Calculated properties

With PBEsol, we obtain for RbGeBi (space group P63mc) a unit cell volume of 211.8 Å³ and a number of atoms in the cell of 6.
With r2SCAN, we obtain for Ca₃SiSe₅ (space group No. 62) a unit cell volume of 925.2 Å³, a number of atoms in the cell of 36 and a volume per atom of 25.70 Å³.
With SevenNet-0 (machine-learned potential), we obtain for NbAsO5 (space group P4/nmm) a unit cell volume of 192.4 Å³ and a number of atoms in the cell of 14.
With r2SCAN+rVV10, we obtain for KZrSe₂ (space group No. 166) a unit cell volume (hexagonal axes) of 300.8 Å³ and a number of atoms in the cell of 12.
With PET-OMat-S (machine-learned potential), we obtain for Ca2In6SiGe (space group Amm2) a unit cell volume of 546.9 Å³, a number of formula units Z of 2 and a volume per atom of 27.35 Å³.
Calculations on potassium trichloride (space group No. 166) with r2SCAN yield a unit cell volume (hexagonal axes) of 326.8 Å³ and a number of formula units Z of 3.
With revTPSS, we obtain for hexagonal close-packed ruthenium a unit cell volume (2 atoms) of 26.74 Å³ and a volume per atom of 13.37 Å³.
With EAM (force field), we obtain for PtAu (space group No. 166) a unit cell volume (hexagonal axes) of 102.6 Å³ and a number of formula units Z of 3.
With r2SCAN, we obtain for FeAsSe (space group No. 4) a unit cell volume of 189.0 Å³ and a number of formula units Z of 4.
With r2SCAN+U+rVV10, we obtain for Na₂TlCrBr₆ (space group No. 146) a unit cell volume (hexagonal axes) of 886.5 Å³ and a number of atoms in the cell of 30.
With r2SCAN+rVV10, we obtain for La₂GeI₂ (space group No. 166) a unit cell volume (hexagonal axes) of 562.2 Å³, a number of atoms in the cell of 15 and a volume per atom of 37.48 Å³.
Calculations on BiVO₂(SeO₃)₂ (space group No. 14) with revPBE+D3 yield a unit cell volume of 1336 Å³, a number of atoms in the cell of 96 and a volume per atom of 13.92 Å³.
With PBE, we obtain for GaAlPSb (space group No. 156) a unit cell volume of 100.3 Å³, a number of formula units Z of 1 and a volume per atom of 25.08 Å³.
With MACE-MPA-0+D3(BJ) (machine-learned potential), we obtain for NaLiO (space group No. 216) a unit cell volume (12 atoms) of 133.8 Å³.
With r2SCAN, we obtain for MgNi₆In₈ (space group No. 148) a unit cell volume (hexagonal axes) of 784.4 Å³ and a number of formula units Z of 3.
With r2SCAN, we obtain for TiAgIn (space group No. 63) a unit cell volume of 221.6 Å³ and a number of formula units Z of 4.